Calculated properties

Compound, Symmetry, Case, Theory, Remark, Energy of the lowest plasmon for the best-conducting or the mean polarisation [eV]
HfTiCCl2, P3m1, -, "r²SCAN+rVV10, for the best-conducting or the mean polarisation", -, 2.24
ZrNi₂Si₂, I4/mmm, -, "r²SCAN, for the best-conducting or the mean polarisation", above a zero of ε1 at 1.88 eV that is too damped to count, 18.60
SrGa₄, I4/mmm, -, "r²SCAN, for the best-conducting or the mean polarisation", -, 13.23
RhAs, Pnma, -, "r²SCAN, for the best-conducting or the mean polarisation", -, 21.60
Nb₂AlC MAX phase, -, -, "r²SCAN, for the best-conducting or the mean polarisation", above a zero of ε1 at 1.44 eV that is too damped to count, 19.11
CaNiGeH, P4/nmm, "wavelength: 633, thickness: 10", "r²SCAN, for the best-conducting or the mean polarisation", -, 14.79
Sn3TaS2, R3m, "wavelength: 633, thickness: 10", "r²SCAN, for the best-conducting or the mean polarisation", -, 18.31
LiPtSb, Pnma, -, "r²SCAN, for the best-conducting or the mean polarisation", -, 14.40